Computed values

formula & space group & system & method & remark & result \\
\hline
tetragonal ScWRu$_{2}$ & No. 123 & - & r2SCAN & - & imaginary part of the interband dielectric function at 3 eV 23; imaginary part of the interband dielectric function at 5 eV 15 \\
orthorhombic Nb$_{2}$AsS$_{10}$ & No. 18 & - & r²SCAN+SOC & - & SOC-induced valence-band spin splitting 1 meV; conduction band spin-splitting energy 0.00 meV \\
tetragonal Rb$_{6}$Au$_{4}$F & No. 128 & - & r2SCAN & - & avg. Bader vol. (Rb) 31.1 Å3; avg. Bader vol. (Au) 46.6 Å3; avg. Bader vol. (F) 17.6 Å3 \\
half-Heusler ZrIrSb(110) slab & - & - & r2SCAN & - & surface energy σ 1.8 J/m2 \\
tetragonal Y$_{2}$Pd$_{4}$InSn$_{3}$ & No. 115 & - & r2SCAN & - & hyperbolic spectral bandwidth Δ(ħω) 0.00 eV; ⟨ε$_{2}$^inter⟩ (800–2500 nm) 25 \\
orthorhombic TcCl$_{4}$ & No. 61 & T = 300 K & r²SCAN+rVV10 & - & phonon frequency at which cumulative κ$_{lat}$ reaches 50% of the total 33 cm⁻¹; phonon frequency at which cumulative κ$_{lat}$ reaches 90% of the total 120 cm⁻¹ \\
Sr2ThF8 & I4/mmm & - & r2SCAN & - & avg. Bader vol. (Sr) 16.8 Å3; avg. Bader vol. (Th) 17.2 Å3; avg. Bader vol. (F) 16.2 Å3 \\
triclinic FeNbF$_{6}$ & No. 2 & - & r²SCAN+U & - & percent a-axis strain at 1% volumetric strain 0.63; Δb/b (%) per 1% ΔV/V 0.57; axial strain ε$_{c}$ (%) at a volume strain of 1% 0.09 \\
L12 ScRh$_{3}$(100)/cubic TiN(100) interface & - & - & r²SCAN+rVV10 & - & work of separation W$_{sep}$ 2.88 J/m2; shortest distance across the interface 2.23 Å; CPD 2.20 eV \\
cementite (Fe$_{3}$C) & - & - & r2SCAN & elastically unstable & C$_{44}$ -8.4 GPa; C$_{55}$ 123 GPa; C$_{66}$ 120 GPa \\
orthorhombic SrCO$_{3}$(001)/SiC(111)B (F$\bar{4}$3m) & - & - & r²SCAN+rVV10 with HSE06 band edges & - & valence band offset (SrCO$_{3}$ relative to SiC) -3.45 eV; conduction band offset (SrCO$_{3}$ relative to SiC) 0.73 eV \\
tetragonal Y$_{2}$Pd$_{4}$InGe$_{3}$ & No. 115 & - & r2SCAN & - & mean atoms-in-molecules (AIM) charge on Y 1.80 e; mean atoms-in-molecules (AIM) charge on Pd -0.87 e; mean atoms-in-molecules (AIM) charge on In 0.39 e; mean atoms-in-molecules (AIM) charge on Ge -0.17 e \\
tetragonal Ca$_{2}$CoAuN & No. 123 & - & r2SCAN & - & DOS at E$_{F}$ 0.39 per eV per atom \\
4H SiC(10-10) on Pm-3m Ca3SnO(100) & - & - & r²SCAN+rVV10 & - & work of separation W$_{sep}$ 2.08 J/m2; shortest distance across the interface 1.67 Å; interface dipole potential 2.35 eV \\
hexagonal BaAgAs & No. 194 & carbon substituting for arsenic, optimal growth conditions for forming the defect & r²SCAN+rVV10 with HSE06 band edges & - & formation energy (charge 0, Fermi level at VBM) 3.63 eV; formation energy (charge -1, Fermi level at VBM) 3.64 eV \\
orthorhombic CrRh & No. 65 & - & r2SCAN & - & absorption cross section per unit volume of a small sphere in water from 400 to 700 nm 9.9 μm²/μm³; absorption cross section per unit volume of a small sphere in water from 700 to 1350 nm 3.4 μm²/μm³ \\
CrTi2TaN4 & P2/m & - & PBEsol & - & volume per atom 9 Å³/atom \\
A15 Zr$_{3}$Hg & - & - & r2SCAN & - & density of states at the Fermi level with spin-orbit coupling 0.73 per eV per atom \\
Cu$_{2}$Sb$_{2}$S$_{5}$ & - & titanium substituting for antimony in a sheet, sublattice concentration 1/8 & r²SCAN+D3(BJ)-ATM & doubtful: the cells may differ in a second way, such as a distortion that only some of them made, so their differences needn't come from the stated change & energy of substitution -3.9 eV \\
C6H8K2O8 & P21/c & - & r²SCAN+rVV10 & - & C$_{11}$ 46.8 GPa; C$_{12}$ 8.6 GPa; C$_{13}$ 21.4 GPa; C$_{22}$ 51.3 GPa; C$_{23}$ 31.3 GPa; C$_{33}$ 67.9 GPa \\
triclinic Gd$_{5}$Mo$_{2}$O$_{12}$ & No. 1 & - & r²SCAN+U shifted to the HSE06 gap & - & refractive index (589 nm, 4° from c) 2.20; n (λ = 589 nm, E ⊥ ac) 2.39; principal refractive index at 589 nm (4° from a) 2.52 \\
monoclinic AlV$_{3}$O$_{9}$ & No. 15 & neutral oxygen vacancy, at (0.17, 0.04, 0.85), Wyckoff 8f, μ_O at the O-rich limit & r2SCAN & - & E$_{form}$ 3.3 eV \\
tetragonal Ti$_{2}$CoPt$_{9}$ & No. 123 & - & r2SCAN & - & calculated band-gap energy 0.0 eV \\
Sn4SeS5 & C2/m & - & r²SCAN+rVV10 & - & tin phonon band centre 109 cm⁻¹; selenium phonon band centre 125 cm⁻¹; sulfur phonon band centre 197 cm⁻¹ \\
tetragonal Hf$_{2}$Ni$_{2}$AlSb & No. 122 & - & r2SCAN & - & bulk modulus B 139 GPa \\
tetragonal Hf$_{5}$Ru$_{4}$Au & No. 123 & - & r2SCAN & - & intraband plasma frequency 3.86 eV; Fermi-surface rms average of v$_{F}$ 5.69 ×10⁵ m/s; product of resistivity and mean free path 19.8 ×10⁻¹⁶ Ω m²; ħω_p,min 2.98 eV; plasma frequency along the direction where it is highest 4.23 eV; resistivity scaling figure of merit ρλ for the best axis 17.0 ×10⁻¹⁶ Ω m² \\
amorphous Al$_{2}$O$_{3}$-doped SiO$_{2}$ (24.2 mol% Al$_{2}$O$_{3}$) & - & - & HSE06 & a learned potential made the glass & calculated band gap E$_{g}$ including band-tail states 5.809 eV \\
monoclinic In$_{2}$Ga & No. 12 & - & r2SCAN & - & volume per atom 24 Å³/atom \\
orthorhombic La$_{3}$WC$_{3}$ & No. 63 & - & r2SCAN & - & bulk modulus B 94 GPa \\
CeAlH6 & R-3m & - & r2SCAN & - & highest spin moment in any atom-centred sphere 0.94 μB \\
monoclinic Ca$_{3}$Pt$_{3}$Al$_{8}$ & No. 12 & - & r2SCAN & - & imaginary part of the interband dielectric function at 0.5 eV 49; imaginary part of the interband dielectric function at 0.75 eV 44; imaginary part of the interband dielectric function at 1 eV 41; imaginary part of the interband dielectric function at 1.25 eV 35; imaginary part of the interband dielectric function at 1.5 eV 31; imaginary part of the interband dielectric function at 2 eV 22 \\
rhombohedral NaSn$_{3}$SbTe$_{5}$ & No. 160 & - & r²SCAN+rVV10 shifted to the HSE06 gap & - & n$_{∞}$ 5.31; electronic dielectric constant 28.2; n(589 nm) 5.44; birefringence in the long-wavelength limit 0.504; Δn(589 nm) 1.000; E$_{onset}$ (direct absorption, α = 1/μm) 0.49 eV \\